First-principles data

Task: estimate the r2SCAN with spin–orbit coupling result for mobile electrons in layered perovskite Nb2O7Sr2 (No. 36).
Answer: highest power factor normalised by the relaxation time at 300 K with a Seebeck coefficient of magnitude no less than 100 microvolts per K 4.8 ×10¹⁰ W/(m K² s)

Task: estimate the r2SCAN+rVV10 result for IrS6V2 (No. 2).
Answer: ratio of bulk to shear moduli (K/G) 1.72, longitudinal speed of sound 4.01 km/s, sound velocity vT (shear mode) 2.29 km/s, average sound velocity 2.55 km/s, Debye temperature (ΘD) 288 K and minimum phonon thermal conductivity 0.69 W m-1 K-1

Task: estimate the GGA-PBEsol result for AuC2Ti4Zn (11-20) (No. 187) (6.1 Å film).
Answer: mean density of states in a window of roughly ±0.2 eV centred on EF 0.744 states/eV per atom

Task: estimate the r²SCAN result for AlH6LiMg (No. 150) (at 600 K).
Answer: median free path of the heat carriers 21 nm, median group velocity of heat-carrying phonons 4.4 km/s and median phonon lifetime (heat-carrying modes) 4.3 ps